DFT results

Q: What does DFT (PBEsol) give for Ti2WAl5 (Pmmm)?
A: The volume of the conventional unit cell is 122.8 Å³, the number of atoms in the cell is 8 and the volume per atom is 15.35 Å³.

Q: What does DFT (LDA) give for K2ClI (R-3m)?
A: The unit cell volume (hexagonal axes) is 402.7 Å³ and the number of formula units Z is 3.

Q: What does optB88-vdW give for half-Heusler HfPdSn (F-43m)?
A: The unit cell volume is 260.5 Å³, the number of atoms in the cell is 12 and the volume per atom is 21.71 Å³.

Task: estimate the r2SCAN+rVV10 result for ZrOF2·2H2O (Pnnm).
Answer: unit cell volume (Z = 2) 203.2 Å³

Q: What does DFT (r2SCAN) give for Na2NHSO3 (Pccn)?
A: The unit-cell volume (64 atoms) is 784.6 Å³.

Task: estimate the DFT (r2SCAN) result for LaRh4Hg (F-43m).
Answer: volume of the conventional unit cell (24 atoms) 429.4 Å³

Task: estimate the DFT (PBE) result for Sn2Ge2TeSe3 (Cm).
Answer: conventional cell volume 445.5 Å³ and number of atoms in the cell 16

Q: What does PET-OMat-S (machine-learned potential) give for K4As3 (Cmcm)?
A: The volume of the unit cell is 957.4 Å³ and the number of atoms in the cell is 28.

Q: What does PET-OMat-S (machine-learned potential) give for BaRu2GeP (I4mm)?
A: The volume of the unit cell (10 atoms) is 211.7 Å³.

Task: estimate the DFT (PBEsol) result for VTaMoRu (P4mm).
Answer: cell volume 59.10 Å³ and number of atoms in the cell 4

Task: estimate the DFT (PBE) result for Mn3Co2Ni (P-3m1).
Answer: volume of the conventional unit cell 71.60 Å³ and number of atoms in the cell 6

Task: estimate the DFT (PBEsol) result for NaTlO2 (R-3m).
Answer: unit cell volume (hexagonal axes) 161.9 Å³ and number of atoms in the cell 12

Q: What does PET-MAD-S 1.6 (machine-learned potential) give for CdPbSeTe (P4/nmm)?
A: The cell volume V (Z = 2) is 237.7 Å³ and the volume per atom is 29.71 Å³.

Q: What does HSE06+D3 give for BeZnIBr3 (P1)?
A: The cell volume V (Z = 1) is 198.0 Å³.

Task: estimate the SCAN+rVV10 result for CsSnI3 (I4/mcm).
Answer: conventional cell volume (20 atoms) 922.3 Å³

Q: What does PET-OMAD-S (machine-learned potential) give for LiLaAg2 (P4/mmm)?
A: The unit cell volume (4 atoms) is 91.69 Å³.

Task: estimate the SOGGA11 result for Ag2ZnCd (I-4m2).
Answer: cell volume 149.1 Å³ and number of atoms in the cell 8

Task: estimate the DFT (r2SCAN) result for NaCa3MgFeSi4O14 (P1).
Answer: unit cell volume (24 atoms) 307.4 Å³ and volume per atom 12.81 Å³

Q: What does DFT (r2SCAN) give for Hf4AlAs (I422)?
A: The unit-cell volume (12 atoms) is 232.7 Å³.

Q: What does DFT (PBEsol) give for cubic BAs?
A: The unit-cell volume is 109.3 Å³ and the number of atoms in the cell is 8.

Task: estimate the PET-MAD-S 1.6 (machine-learned potential) result for Cu2HfSe3 (P21/m).
Answer: cell volume (Z = 2) 255.8 Å³ and volume per atom 21.32 Å³

Task: estimate the SevenNet-0 (machine-learned potential) result for MgCu2GeS3Se (Cm).
Answer: unit cell volume (16 atoms) 328.6 Å³

Q: What does r2SCAN+rVV10 give for PrHBr2 (R3m)?
A: The conventional cell volume (hexagonal axes, 12 atoms) is 295.0 Å³.

Task: estimate the PBE+D3(BJ) result for Al2NP (Pmn21).
Answer: unit-cell volume 116.1 Å³, number of formula units Z 2 and volume per atom 14.51 Å³

Task: estimate the PBE+D3 result for MgCu (P4mm).
Answer: conventional cell volume 91.45 Å³ and number of formula units Z 3

Task: estimate the DFT (PBEsol) result for BaSrBi4O12 (C2/m).
Answer: unit cell volume (36 atoms) 600.9 Å³ and volume per atom 16.69 Å³

Q: What does optPBE-vdW give for MgLaGe2 (P4/mmm)?
A: The cell volume V (4 atoms) is 93.68 Å³ and the volume per atom is 23.42 Å³.

Q: What does MACE-MPA-0 (machine-learned potential) give for Li2PdO2 (C2/c)?
A: The volume of the conventional unit cell is 219.8 Å³ and the number of atoms in the cell is 20.

Q: What does DFT (r2SCAN) give for Hf2TiN (Immm)?
A: The unit-cell volume is 129.8 Å³, the number of formula units Z is 2 and the volume per atom is 16.22 Å³.

Task: estimate the DFT (r2SCAN) result for TiCrC2 (R-3m).
Answer: volume of the conventional unit cell (hexagonal axes, 12 atoms) 113.3 Å³ and volume per atom 9.440 Å³

Task: estimate the MS1 result for Ti2TaAlC2 (P63mc).
Answer: unit cell volume (Z = 2) 153.8 Å³ and volume per atom 12.81 Å³

Q: What does MACE-MPA-0+D3(BJ) (machine-learned potential) give for Zn4Se3Te (Cm)?
A: The volume of the conventional unit cell is 385.9 Å³, the number of formula units Z is 2 and the volume per atom is 24.12 Å³.